[r²SCAN+rVV10] La2Si2O7 (001) (P21/c)/AgGaSe2 (110) (I-42d) interface: interface separation energy = 0.669 J m⁻², closest atomic contact across the interface = 1.92 Å, potential step due to the interface dipole = -0.299 eV
[r²SCAN+rVV10] ZrO2 (110) (Pca21)/CuCl (110) (F-43m) interface: interface separation energy = 1.10 J m⁻², closest atomic contact across the interface = 1.86 Å, potential step due to the interface dipole = -0.98 eV
[r²SCAN+rVV10] I-42d CdSiAs2(110) on Pnma LaScO3(100): interface separation energy = 1.44 J m⁻², closest atomic contact across the interface = 1.67 Å, potential step due to the interface dipole = 1.41 eV
[r²SCAN+rVV10] W (110) on a ZnGa2O4 (001) (spinel type) substrate (remark: this method failed a lab check: a work of adhesion's change between two substrates): work of interfacial separation per unit area = 1.59 J m⁻², work of adhesion (capped at twice the metal surface energy) = 1.59 J m⁻², θc = 126 deg
[r²SCAN+rVV10] Ir (111) (Fm-3m)/In (001) (I4/mmm) interface: interface separation energy = 3.16 J m⁻², closest atomic contact across the interface = 2.67 Å, Φ(Ir) − Φ(In) = 1.50 eV
[r²SCAN+rVV10] SrTiO3 (110) (Pm-3m)/LaAlO3 (10-14) (R-3c) interface: interface separation energy = 3.52 J m⁻², closest atomic contact across the interface = 1.89 Å, potential step due to the interface dipole = 0.0953 eV
[r²SCAN+rVV10] Fm-3m AgCl(100) on Fm-3m BaO(100): interface separation energy = 0.948 J m⁻², closest atomic contact across the interface = 2.39 Å, potential step due to the interface dipole = 3.07 eV
[r²SCAN+rVV10] I-42d ZnSiAs2(100) on Fd-3m Si(100), fit 2: interface separation work (W_sep) = 1.62 J m⁻², minimum atom–atom separation across the interface = 2.37 Å, interface dipole barrier = 0.22 eV
[r²SCAN+rVV10] MoSe2 (0001) (P63/mmc)/MgTiO3 (0001) (R-3) interface: interface separation energy = 0.417 J m⁻², closest atomic contact across the interface = 2.79 Å, potential step due to the interface dipole = -0.157 eV
[r²SCAN+rVV10] Bi2Te3 (0001) (R-3m)/ZnTiO3 (0001) (R-3) interface: interface separation energy = 0.41 J m⁻², closest atomic contact across the interface = 2.93 Å, potential step due to the interface dipole = -0.61 eV
[r²SCAN+rVV10] Mo2B (211) (I4/mcm)/YSi2 (10-10) (P6/mmm) interface: interface separation energy = 3.60 J m⁻², closest atomic contact across the interface = 2.09 Å, Φ(Mo2B) − Φ(YSi2) = 0.242 eV
[r²SCAN+rVV10] ZrGe2 (010) (Cmcm)/SnF4 (001) (I4/mmm) interface (remark: this method failed a lab check: work of separation): interface separation energy = 2.24 J m⁻²
[r²SCAN+rVV10] Tl2PtCl6 (110) (Fm-3m)/SnO2 (110) (P42/mnm) interface: interface separation energy = 0.385 J m⁻², closest atomic contact across the interface = 2.44 Å, potential step due to the interface dipole = 0.143 eV
[r²SCAN+rVV10] Mo (100) (Im-3m)/NdSb (100) (Fm-3m) interface: interface separation energy = 3.42 J m⁻², closest atomic contact across the interface = 2.91 Å, Φ(Mo) − Φ(NdSb) = -0.0996 eV
[r²SCAN+rVV10] I4/mmm MoSi2(110) on P63/mmc Al5C3N(0001) (remark: this method failed a lab check: work of separation): interface separation energy = 1.23 J m⁻²
[r²SCAN+rVV10] Al4C3 (0001) (R-3m)/SrAgP (0001) (P63/mmc) interface: interface separation energy = 0.54 J m⁻², closest atomic contact across the interface = 2.89 Å, potential step due to the interface dipole = 0.70 eV